Calculated properties

- 3R-tungsten disulphide: GFN1-xTB (tight binding) (remark: doubtful: it relaxed to a cell whose proportions differ from the given one's by over 8%) lowest Γ-point phonon frequency excluding acoustic modes (imaginary reported as negative) 309.8 cm^-1
- Cd₄MnSe₂Te₃ (Imm2, no. 44): PET-OMat-S (machine-learned potential) (remark: not the ground state) lowest Γ-point phonon frequency excluding acoustic modes (imaginary reported as negative) 29.07 cm^-1
- WAlS₄ (C2/m, no. 12): PET-MAD-S 1.6 (machine-learned potential) lowest Γ-point phonon frequency excluding acoustic modes (imaginary reported as negative) 88.27 cm^-1
- In₃Al₃Sb₂As₄ (P3m1, no. 156), -3% (112̄0) biaxial strain: SG4 lowest Γ-point phonon frequency excluding acoustic modes (imaginary reported as negative) 24.67 cm^-1
- Sc4InSnC2 (P-6m2): PBEsol lowest Γ-point phonon frequency excluding acoustic modes (imaginary reported as negative) 58.24 cm^-1, phonon resistivity ρph perpendicular to c at room temperature 16.72 μΩ cm, c-axis electron-phonon resistivity at room temperature 1583 μΩ cm, dimensionless electron–phonon coupling λel-ph 0.273, electron mean free path λ (300 K) 8.268 nm
- In3BN3P (P3m1): PBEsol+D3(BJ)-ATM lowest Γ-point phonon frequency excluding acoustic modes (imaginary reported as negative) 55.93 cm^-1
- SrPdAl₃ (I4mm, no. 107): vdW-DF3-opt1 lowest Γ-point phonon frequency excluding acoustic modes (imaginary reported as negative) 100.9 cm^-1
- CuAl₄InO₈ (R3m, no. 160): SevenNet-0 (machine-learned potential) lowest Γ-point phonon frequency excluding acoustic modes (imaginary reported as negative) 92.50 cm^-1
- L10 NiFe (P4/mmm), +1.5% uniaxial strain along [100]: EAM (force field) lowest Γ-point phonon frequency excluding acoustic modes (imaginary reported as negative) 387.6 cm^-1
- NbIr₂Cu (P4/mmm, no. 123): r2SCAN lowest Γ-point phonon frequency excluding acoustic modes (imaginary reported as negative) 82.06 cm^-1
- TaTi₂SiC₄ (P3m1, no. 156): MACE-MPA-0 (machine-learned potential) lowest Γ-point phonon frequency excluding acoustic modes (imaginary reported as negative) 74.41 cm^-1
- CsGaTe₂ (C2/c, no. 15): r2SCAN lowest Γ-point phonon frequency excluding acoustic modes (imaginary reported as negative) 16.61 cm^-1, one-third of the trace of the high-frequency dielectric tensor 4.861, static refractive index n(0) averaged over directions 2.205